Br3ClCuRb2 in Immm / r²SCAN+rVV10 / magnetization: 0.049 T / spin polarisation P(EF): -49 %
(1-10)-oriented Al7In24N32Sb surface in P1 / r2SCAN / E_surf: 1.39 J/m2
(10-10)-oriented AgGdSi surface in P-62m, d_slab = 18.1 Å / HSE06 (remark: doubtful: the k-mesh, or the interpolation on it, may be too coarse) / E_vac − EF: 2.76 eV
Ni2SbTe in P-6m2 / r2SCAN / magnetization M: 0.00 μB/atom
GaNi2 in C2/m / r2SCAN / reflectance at 450 nm: 48 % / reflectance at 550 nm: 59 % / reflectance at 633 nm: 63 % / reflectance at 650 nm: 64 %
Ta3W2 in I4/mmm / r2SCAN / minimum optical phonon frequency ω_min at the Γ point (imaginary modes negative): 72.29 cm^-1
Ba2BiO6Os in R-3 / LDA / enthalpy of formation: -2.26 eV/atom
F6GaInNi in P312 / r²SCAN+U / Curie–Weiss temperature: -1.1 K
MgPdAu in Cm / r2SCAN / Im ε_inter at ħω = 3 eV: 9.1 / Im ε_inter at ħω = 5 eV: 4.7
YAu2Al3 in P6/mmm / PET-OMAD-S (machine-learned potential) / minimum optical phonon frequency ω_min at the Γ point (imaginary modes negative): 90.98 cm^-1
CsMnS3 in P-1 / r²SCAN+rVV10 / average on-site force constant of Cs: 30 N/m / average on-site force constant of Mn: 205 N/m / average on-site force constant of S: 110 N/m
LaOCl(001) grown on WSe2(0001) / r²SCAN+rVV10 with HSE06 band edges / valence band step from WSe2 to LaOCl: -2.93 eV / conduction band step from WSe2 to LaOCl: 1.26 eV
YAgGe2 in P4/mmm / r2SCAN / reflectance at 450 nm: 60 % / reflectance at 550 nm: 65 % / reflectance at 633 nm: 68 % / reflectance at 650 nm: 69 %
Ga3AlP4 in P-43m, interstitial P / r²SCAN with HSE06 band edges / (+1/0) level relative to the valence band maximum: 1.12 eV / (+1/0) level's depth below the conduction band minimum: 1.17 eV / (0/-1) level relative to the valence band maximum: 1.28 eV / (0/-1) level's depth below the conduction band minimum: 1.01 eV
MgPt9Sn2 in P4/mmm / r2SCAN / average QTAIM charge of Mg: 1.66 e / average QTAIM charge of Pt: -0.46 e / average QTAIM charge of Sn: 1.24 e
O6SrTe2Tl2 in C2/m / r²SCAN+rVV10 / shortest Te–O bond length: 1.86 angstrom / shortest Sr–O bond length: 2.50 angstrom / shortest Tl–O bond length: 2.52 angstrom